{"formula": "La2NiSn3", "sg": "Pmm2", "xc": "r²SCAN", "average Bader volume of La [Å³]": 24.8, "average Bader volume of Ni [Å³]": 20.5, "average Bader volume of Sn [Å³]": 30.9}
{"formula": "Pt12Al3Sb", "sg": "P4/mmm", "xc": "r²SCAN", "average Bader volume of Pt [Å³]": 17.7, "average Bader volume of Al [Å³]": 5.2, "average Bader volume of Sb [Å³]": 14.8}